SnSi4C (space group Imm2); OFR2; unit cell volume (Z = 2) 221.1 Å³
Na2LaBiS4 (space group I-4m2); r2SCAN+rVV10; unit cell volume 382.6 Å³; number of atoms in the cell 16
IrHf2N2 (space group I4/mmm); DFT (r2SCAN); unit-cell volume 149.4 Å³; number of formula units Z 2
Sc3YBa2O8 (space group P4/mmm); DFT-PBE; volume of the conventional unit cell (Z = 1) 203.6 Å³
Sr2LaTaO6 (space group R-3); MACE-MPA-0 (machine-learned potential); volume of the unit cell (hexagonal axes, 30 atoms) 468.4 Å³
PdRh5Fe2 (space group I4/mmm); MACE-MPA-0 (machine-learned potential); volume of the conventional unit cell 225.4 Å³; number of formula units Z 2; volume per atom 14.09 Å³
LiSbTe2 (space group Pmma); DFT-PBEsol; unit cell volume 219.3 Å³; number of atoms in the cell 8
CsGeSb (space group P63mc); DFT-PBEsol; unit-cell volume (6 atoms) 211.8 Å³
Zn4HgSi5As10 (space group C2); r2SCANh; cell volume V (80 atoms) 1748 Å³; volume per atom 21.85 Å³
AlGaP2 (space group P3m1); PET-OMAD-S+D3(BJ) (machine-learned potential); conventional cell volume (8 atoms) 158.1 Å³
AlGaSe2 (space group P-6m2); MACE-MPA-0+D3(BJ) (machine-learned potential); unit cell volume 198.0 Å³; number of formula units Z 2
tetragonal CoRh2Sb; DFT (r2SCAN); cell volume 116.5 Å³; number of atoms in the cell 8
Rh2Sr (space group P63/mmc); DFT (r2SCAN); unit cell volume 227.3 Å³; number of formula units Z 4
BaRh3Ga2 (space group P6/mmm); SOGGA; unit cell volume (6 atoms) 106.2 Å³
AlMoCo7Ta3 (space group P3m1); HSEsol (remark: doubtful); volume of the conventional unit cell (Z = 1) 159.2 Å³
AlIn3N4 (space group Cm); DFT-PBE; cell volume V 232.3 Å³; number of atoms in the cell 16; volume per atom 14.52 Å³
GaCo4Fe (space group P3m1); DFT (r2SCAN); cell volume V 68.58 Å³; number of formula units Z 1
TiAgS2 (space group R3m); DFT (r2SCAN); cell volume V (hexagonal axes, Z = 3) 211.6 Å³
RuZr2Ta2 (space group I4/mmm); BLYP; unit-cell volume (10 atoms) 200.4 Å³
SnTiS2Se2 (space group P1); rVV10 (remark: doubtful: it relaxed to a cell whose proportions differ from the given one's by over 8%); unit cell volume (Z = 1) 143.2 Å³
nine-layer rhombohedral barium ruthenate; r2SCAN+SOC; conventional cell volume (hexagonal axes) 617.6 Å³; number of formula units Z 9; volume per atom 13.72 Å³
Pt2MoTeSe5 (space group Cm); DFT (r2SCAN) (remark: doubtful: it relaxed to a cell whose proportions differ from the given one's by over 8%); unit cell volume 437.6 Å³; number of formula units Z 2
ScY2As3 (space group I4/mmm); DFT (r2SCAN); unit cell volume 280.8 Å³; number of formula units Z 2
Ni9VTi2 (space group P-6m2); DFT (r2SCAN); volume of the conventional unit cell (48 atoms) 539.5 Å³
NbTl2CsSe4 (space group I-42m); AM05; unit cell volume 550.6 Å³; number of atoms in the cell 16
Ga5P3As2 (space group R3m); PET-OMAD-S+D3(BJ) (machine-learned potential); unit cell volume (hexagonal axes, 30 atoms) 614.7 Å³
Mo3VNb (space group Cmcm); PET-MAD-S 1.6 (machine-learned potential); unit cell volume (Z = 4) 313.0 Å³
Ni2PtMo (space group Pmm2); DFT-PBEsol; unit-cell volume 51.09 Å³; number of atoms in the cell 4
ScY6GaN8 (space group P3m1); DFT-PBEsol; conventional cell volume 252.2 Å³; number of formula units Z 1
SnCsS3 (space group P-1); r2SCAN+rVV10; unit cell volume 301.6 Å³; number of formula units Z 2
CoHfH3 (space group Cmcm); DFT (r2SCAN); unit-cell volume 154.2 Å³; number of formula units Z 4; volume per atom 7.710 Å³
NdBiO4 (space group P2/c); DFT (r2SCAN); volume of the unit cell (Z = 2) 171.0 Å³; volume per atom 14.25 Å³